Crystal & Symmetry & Functional & Result \\
\hline
TiBiLiO$_{4}$ & #13 & r2SCAN+rVV10 & cell volume (28 atoms) 344.1 Å³ \\
Ti2Zn5Si & Pbam & DFT-r2SCAN & cell volume (Z = 2) 228.3 Å³ \\
AlZn$_{2}$ & #164 & DFT-r2SCAN & cell volume (Z = 1) 44.76 Å³; volume per atom 14.92 Å³ \\
In$_{3}$Zn$_{10}$Au$_{14}$Li & #146 & DFT-r2SCAN & cell volume (hexagonal axes) 2827 Å³; number of atoms in the cell 168 \\
AlMnAc$_{3}$S$_{7}$ & #173 & DFT-r2SCAN & cell volume 595.4 Å³; number of atoms in the cell 24 \\
Cd$_{5}$STe$_{4}$ & #160 & SevenNet-0 (machine-learned potential) & cell volume (hexagonal axes) 1030 Å³; number of atoms in the cell 30 \\
Zr5In2Sn & I4/mmm & DFT-PBEsol & cell volume (16 atoms) 342.6 Å³ \\
ZrI3 & Pmmn & HSEsol & cell volume 630.1 Å³; number of formula units Z 4 \\
CaSb$_{2}$O$_{4}$ & #12 & r2SCAN+rVV10 & cell volume (28 atoms) 458.4 Å³ \\
Pt$_{2}$Ba & #227 & DFT-PBEsol & cell volume 492.4 Å³; number of atoms in the cell 24 \\
SnTi2Se6 & R-3 & rVV10 & cell volume (hexagonal axes) 653.8 Å³; number of formula units Z 3 \\
MgCaS$_{2}$ & #63 & DFT-r2SCAN & cell volume 356.5 Å³; number of formula units Z 4 \\
AlInN$_{2}$ & #33 & DFT-r2SCAN & cell volume 203.5 Å³; number of formula units Z 4; volume per atom 12.72 Å³ \\
Pd$_{2}$YBa & #59 & DFT-r2SCAN & cell volume 216.2 Å³; number of atoms in the cell 8; volume per atom 27.02 Å³ \\
Ba$_{2}$STe & #129 & PBEsol+D3(BJ) & cell volume 313.6 Å³; number of atoms in the cell 8 \\
WSe3 & P4/nmm & PET-OMAD-S (machine-learned potential) & cell volume 258.8 Å³; number of formula units Z 2 \\
monoclinic Mg6 S1 Se1 Te4 & Cm & DFT-HSE06 & cell volume (Z = 2) 725.6 Å³ \\
Ag2CaGe & Fm-3m & DFT-PBEsol & cell volume (16 atoms) 307.8 Å³ \\
Ge5STe4 & C2/m & PET-MAD-S 1.6 (machine-learned potential) & cell volume 505.7 Å³; number of atoms in the cell 20 \\
AlNiZr & #189 & DFT-r2SCAN & cell volume 142.6 Å³; number of atoms in the cell 9; volume per atom 15.84 Å³ \\
beta-PtI$_{2}$ & #14 & rev-vdW-DF2 & cell volume (12 atoms) 383.2 Å³ \\
ScInNa$_{2}$S$_{4}$ & #164 & LAK & cell volume (Z = 1) 168.9 Å³; volume per atom 21.11 Å³ \\
Pb$_{3}$NaTe$_{4}$ & #65 & r2SCAN+rVV10 & cell volume (Z = 2) 525.4 Å³ \\
Mo3Ir & Pm-3n & PET-OMat-S (machine-learned potential) & cell volume (Z = 2) 123.8 Å³; volume per atom 15.47 Å³ \\
TiMn3Pt12 & P4/mmm & DFT-r2SCAN & cell volume 239.5 Å³; number of formula units Z 1; volume per atom 14.97 Å³ \\
Hg4B6O11 & Cm & r2SCAN+rVV10 & cell volume (Z = 2) 514.9 Å³ \\
Al$_{2}$La$_{3}$O$_{7}$ & #139 & DFT-r2SCAN & cell volume (24 atoms) 287.5 Å³ \\
GaInCu$_{2}$Se$_{4}$ & #82 & DFT-PBE & cell volume 395.9 Å³; number of formula units Z 2; volume per atom 24.74 Å³ \\
vacancy-ordered double perovskite Cs2TeCl6 & Fm-3m & PET-OMat-S (machine-learned potential) & cell volume (Z = 4) 1275 Å³ \\
NiIr & #141 & DFT-r2SCAN & cell volume 98.95 Å³; number of formula units Z 4; volume per atom 12.37 Å³ \\
TiTaW2 & Pmmm & EAM (force field) & cell volume 66.90 Å³; number of atoms in the cell 4 \\
PtCe & #63 & r2SCAN+D4 & cell volume (Z = 4) 190.7 Å³ \\